r2SCAN run on Rh₂ScAc₃O₉ (space group No. 164) finished: average volume per atom = 13.1 Å³ per atom
PBEsol run on Ni₄Nb₃ (space group No. 139), +1.5% biaxial strain in the (110) plane finished: average volume per atom = 13.8 Å³ per atom